{"compound": "cubic CrS2", "space_group": "Fd-3m, #227", "method": "DFT (r2SCAN)", "cell volume V [Å³]": 876.0, "number of atoms in the cell": 48}
{"compound": "cubic Mg4SnSiO8", "space_group": "F-43m, #216", "method": "vdW-DF-cx", "unit-cell volume [Å³]": 601.0, "number of formula units Z": 4}
{"compound": "orthorhombic Ti2TaAl3", "space_group": "Pmmm, #47", "method": "EAM (force field)", "remark": "doubtful: it relaxed to a cell whose proportions differ from the given one's by over 8%", "unit cell volume (6 atoms) [Å³]": 105.8}
{"compound": "tetragonal CoNi2In", "space_group": "I-4m2, #119", "method": "SevenNet-l3i5 (machine-learned potential)", "remark": "doubtful: it relaxed to a cell whose proportions differ from the given one's by over 8%", "cell volume [Å³]": 104.1, "number of atoms in the cell": 8}
{"compound": "tetragonal MgScNi", "space_group": "P4/mmm, #123", "method": "PET-OMat-S (machine-learned potential)", "volume of the unit cell [Å³]": 107.5, "number of atoms in the cell": 6, "volume per atom [Å³]": 17.92}
{"compound": "tetragonal NbMo8", "space_group": "I4/mmm, #139", "method": "SevenNet-l3i5 (machine-learned potential)", "volume of the conventional unit cell [Å³]": 290.6, "number of formula units Z": 2, "volume per atom [Å³]": 16.14}
{"compound": "tetragonal CuNi5Sb2", "space_group": "I4/mmm, #139", "method": "DFT (PBEsol)", "volume of the unit cell [Å³]": 203.3, "number of atoms in the cell": 16, "volume per atom [Å³]": 12.71}
{"compound": "monoclinic Ca2IrRhO6", "space_group": "C2/m, #12", "method": "DFT (PBEsol)", "unit-cell volume (Z = 2) [Å³]": 221.5}